Sn$_3$AsTeS (P2$_1$/m) by r2SCAN+rVV10 → maximum ρλ over the transport axes 586 ×10⁻¹⁶ Ω m²
V6Mo5Sn (Immm) by r2SCAN meta-GGA → maximum ρλ over the transport axes 16.8 ×10⁻¹⁶ Ω m²
Al$_2$ZnAu$_4$Cu (R$\bar{3}$m) by r2SCAN meta-GGA → maximum ρλ over the transport axes 9.87 ×10⁻¹⁶ Ω m²
Pt$_4$Ca$_2$Ge$_3$ (Cmce) by r2SCAN meta-GGA → maximum ρλ over the transport axes 16.9 ×10⁻¹⁶ Ω m²
PtIrNbTi (Pmmm) by r2SCAN meta-GGA → maximum ρλ over the transport axes 6.88 ×10⁻¹⁶ Ω m²
Y2ScAl (P4mm) by r2SCAN meta-GGA → maximum ρλ over the transport axes 36.7 ×10⁻¹⁶ Ω m²
In$_8$RuLa$_2$ (P4/mmm) by r2SCAN meta-GGA → maximum ρλ over the transport axes 34.2 ×10⁻¹⁶ Ω m²
In$_2$PtCa (Cmcm) by r2SCAN meta-GGA → maximum ρλ over the transport axes 22.2 ×10⁻¹⁶ Ω m²
Zn$_2$Pd$_3$La (P6/mmm) by r2SCAN meta-GGA → maximum ρλ over the transport axes 20.8 ×10⁻¹⁶ Ω m²
Rh$_5$HfMg$_2$B$_2$ (P4/mbm) by r2SCAN meta-GGA → maximum ρλ over the transport axes 31.5 ×10⁻¹⁶ Ω m²
La2MgFeC (P4/mmm) by r2SCAN meta-GGA → maximum ρλ over the transport axes 32.7 ×10⁻¹⁶ Ω m²
In$_4$Au (Ccce) by r2SCAN meta-GGA → maximum ρλ over the transport axes 15.7 ×10⁻¹⁶ Ω m²
ZnRuNiSc (Pmmm) by r2SCAN meta-GGA → maximum ρλ over the transport axes 19.2 ×10⁻¹⁶ Ω m²
La$_6$Ge$_2$AsS$_3$ (C2/m) by r2SCAN+rVV10 → maximum ρλ over the transport axes 50.1 ×10⁻¹⁶ Ω m²
Pt$_4$PdSb (P$\bar{1}$) by r2SCAN meta-GGA → maximum ρλ over the transport axes 17.0 ×10⁻¹⁶ Ω m²
ZrNbCo (Fddd) by r2SCAN meta-GGA → maximum ρλ over the transport axes 19.5 ×10⁻¹⁶ Ω m²
VZrP (P4/nmm) by r2SCAN meta-GGA → maximum ρλ over the transport axes 21.1 ×10⁻¹⁶ Ω m²
Al$_5$La (P6/mmm) by r2SCAN meta-GGA → maximum ρλ over the transport axes 12.1 ×10⁻¹⁶ Ω m²
Y$_3$Sb$_2$S (Immm) by r2SCAN+rVV10 → maximum ρλ over the transport axes 27.4 ×10⁻¹⁶ Ω m²
In$_3$TiSc$_2$ (Cmmm) by r2SCAN meta-GGA → maximum ρλ over the transport axes 32.1 ×10⁻¹⁶ Ω m², charge-current spin polarization P$_j$ -29 %
Pd$_2$BiSe$_3$ (P$\bar{3}$m1) by r2SCAN meta-GGA → maximum ρλ over the transport axes 22.9 ×10⁻¹⁶ Ω m²
MgBi2 (Cmcm) by r2SCAN+rVV10 → maximum ρλ over the transport axes 31.0 ×10⁻¹⁶ Ω m²
Zr$_3$Hf (Imm2) by r2SCAN meta-GGA → maximum ρλ over the transport axes 16.1 ×10⁻¹⁶ Ω m²
Pt$_3$Ti$_2$Mg (Cmmm) by r2SCAN meta-GGA → maximum ρλ over the transport axes 29.4 ×10⁻¹⁶ Ω m²